First-principles data

Fr2NaMoF6 [Fm-3m] by r2SCAN+U => net moment 3.0 μB/formula unit
CaBrCl (calcium bromide chloride) [#29] by r2SCAN+rVV10 => magnetic moment per formula unit 0.00 μB
Cu$_{4}$LaSc [#191] by r²SCAN => total magnetic moment per formula unit 0.00 μB
Al$_{5}$LiNi$_{2}$ [#139] by r²SCAN => magnetic moment per formula unit 0.00 μB